formula & space group & theory & calculated band gap [eV] \\
\hline
rhombohedral BaHg(SeO$_3$)$_2$ & #148 & r2SCAN & 2.9 \\